Simulation summary

PBEsol predicts that YSc2N3 (space group P-3m1) has a cell volume V of 73.00 Å³ and a number of formula units Z of 1.
r2SCAN gives Zr₈C₇ (space group Fm3̄m) a cell volume V (60 atoms) of 835.8 Å³ and a volume per atom of 13.93 Å³.
r2SCAN predicts that TiGeSiO₆ (space group P2) has a cell volume V of 149.7 Å³ and a number of atoms in the cell of 9.
r2SCAN gives Mo6Co7 (space group R-3m) a cell volume V (hexagonal axes, Z = 3) of 500.4 Å³.
PBEsol gives Ba4Hf3RuO12 (space group P4/mmm) (remark: doubtful) a cell volume V (Z = 1) of 276.7 Å³ and a volume per atom of 13.84 Å³.
r2SCAN+U predicts that Tl₂SrUBr₈ (space group P1̄) has a cell volume V of 471.7 Å³, a number of formula units Z of 1 and a volume per atom of 39.31 Å³.
r2SCAN predicts that Ga₅P₂AsSb₂ (space group Imm2) has a cell volume V of 480.1 Å³, a number of formula units Z of 2 and a volume per atom of 24.00 Å³.
r2SCAN gives MgYAuCu (space group F4̄3m) a cell volume V of 310.4 Å³, a number of atoms in the cell of 16 and a volume per atom of 19.40 Å³.
r2SCAN predicts that Ti₂TaIr (space group Ama2) has a cell volume V of 256.8 Å³ and a number of formula units Z of 4.
PBEsol gives Sb₂AsS₂ (space group C2/m) a cell volume V (Z = 4) of 464.7 Å³.
MACE-MPA-0 (machine-learned potential) gives Ba3FeSn2O9 (space group P-3m1) a cell volume V of 214.1 Å³, a number of atoms in the cell of 15 and a volume per atom of 14.27 Å³.
HISS predicts that ZnIn₂SnN₄ (space group Pm) has a cell volume V (8 atoms) of 113.7 Å³.